First-principles data

| Compound | Space group | Theory | Remark | Result |
|---|---|---|---|---|
| K2H2TeS | Cm | HSE06 | - | volume of the unit cell (12 atoms) 312.1 Å³; volume per atom 26.00 Å³ |
| InAlP2 | #8 | LDA | - | volume of the unit cell 354.7 Å³; number of atoms in the cell 16 |
| AlGeSb | #164 | r2SCAN+SOC | - | volume of the unit cell (6 atoms) 166.5 Å³ |
| AlBiO3 | #194 | revPBE | - | volume of the unit cell (Z = 2) 136.2 Å³; volume per atom 13.62 Å³ |
| MgIrCu2 | P4/mmm | TM | - | volume of the unit cell 52.41 Å³; number of formula units Z 1 |
| Pb4SbBr5 | C2/m | HSE06 | - | volume of the unit cell (Z = 2) 768.8 Å³; volume per atom 38.44 Å³ |
| Pd6HfMg5 | #71 | r2SCAN | - | volume of the unit cell (Z = 2) 390.0 Å³ |
| AgAuPt7Pd2 | #8 | PBEsol | - | volume of the unit cell 334.0 Å³; number of atoms in the cell 22 |
| FeTe | #63 | SevenNet-l3i5 (machine-learned potential) | doubtful: it relaxed to a cell whose proportions differ from the given one's by over 8% | volume of the unit cell (8 atoms) 147.8 Å³ |
| TiTaN2 | #157 | vdW-DF-cx | - | volume of the unit cell 130.4 Å³; number of formula units Z 3; volume per atom 10.87 Å³ |
| Al2CuLiS4 | #7 | r2SCANh | - | volume of the unit cell 305.3 Å³; number of atoms in the cell 16; volume per atom 19.08 Å³ |
| CrInFCl2 | #123 | r2SCAN | - | volume of the unit cell 104.9 Å³; number of atoms in the cell 5; volume per atom 20.98 Å³ |
| V2TaC3 | #190 | PBEsol | - | volume of the unit cell (Z = 2) 119.2 Å³ |
| Si5C3Ge2 | #119 | SevenNet-0 (machine-learned potential) | doubtful: it relaxed to a cell whose proportions differ from the given one's by over 8% | volume of the unit cell (20 atoms) 280.2 Å³; volume per atom 14.01 Å³ |
| U3V2O23Se3 | #5 | r2SCAN+rVV10 | - | volume of the unit cell (124 atoms) 1880 Å³ |
| Ti4AlN4 | #87 | r2SCAN | - | volume of the unit cell 184.9 Å³; number of formula units Z 2; volume per atom 10.27 Å³ |
| BaGa2Sb | P4mm | r2SCAN | - | volume of the unit cell (4 atoms) 119.8 Å³ |
| Be3Au2Pd | #99 | r2SCAN | - | volume of the unit cell 73.92 Å³; number of formula units Z 1; volume per atom 12.32 Å³ |
| TiLa3N4F | #140 | r2SCAN | - | volume of the unit cell 549.0 Å³; number of atoms in the cell 36 |
| RbCeZnS3 | Cmcm | r2SCAN+rVV10 | - | volume of the unit cell 648.0 Å³; number of atoms in the cell 24 |
| In3TlCl4 | #146 | r2SCAN+rVV10 | - | volume of the unit cell (hexagonal axes) 686.6 Å³; number of formula units Z 3 |
| AlPdSrBa | #160 | HSE06 | - | volume of the unit cell (hexagonal axes, 12 atoms) 445.6 Å³; volume per atom 37.13 Å³ |
| NiLaBaSbO6 | #8 | PBEsol | - | volume of the unit cell (Z = 2) 257.0 Å³; volume per atom 12.85 Å³ |
| alpha-ThCl4 | - | r2SCAN | - | volume of the unit cell (20 atoms) 546.8 Å³ |